Simulation summary

We ran r²SCAN+rVV10 on As₁₁K₃ (space group Pbcn, No. 60) and found that its conventional cell volume (Z = 4) is 1678 Å³.
We ran PET-OMat-S (machine-learned potential) on orthorhombic BiFeO₃ (remark: not the ground state) and found that its unit-cell volume (20 atoms) is 248.0 Å³.
We ran Stillinger-Weber (force field) on CdHg₅Te₆ (space group P3m1, No. 156) and found that its cell volume V is 405.0 Å³ and its number of formula units Z is 1.
We ran PBE0 on KSb (space group P21/c) and found that its volume of the unit cell is 619.8 Å³, its number of formula units Z is 8 and its volume per atom is 38.74 Å³.
We ran PET-OMat-S (machine-learned potential) on CdS (space group P6₃/mmc, No. 194) and found that its unit cell volume is 84.72 Å³ and its number of atoms in the cell is 4.
When Al₂Ga₃P₂Sb₃ (space group R3m, No. 160) is calculated with DFT-LDA, the volume of the unit cell (hexagonal axes) is 737.5 Å³, the number of atoms in the cell is 30 and the volume per atom is 24.58 Å³.
We ran DFT (PBEsol) on MoNb₂V (space group F-43m, No. 216) and found that its conventional cell volume (16 atoms) is 251.5 Å³.
We ran DFT-LDA on AuSc₂Zn (space group Fm-3m, No. 225) and found that its unit-cell volume (Z = 4) is 284.9 Å³.
When Al₅As₇Ga₃P (space group Pm, No. 6) is calculated with MACE-MPA-0 (machine-learned potential), the volume of the conventional unit cell is 370.4 Å³ and the number of atoms in the cell is 16.
We ran DFT-LDA on GeSi₂ (space group P-3m1, No. 164) and found that its cell volume (6 atoms) is 121.5 Å³.
When Ag₃Bi₂FrK₂ (space group R-3m, No. 166) is calculated with hybrid DFT (HSE06), the unit cell volume (hexagonal axes, Z = 3) is 855.2 Å³ and the volume per atom is 35.63 Å³.
We ran DFT (r2SCAN) on AsBaCa₂P (space group P4mm, No. 99) and found that its unit cell volume (Z = 1) is 181.9 Å³.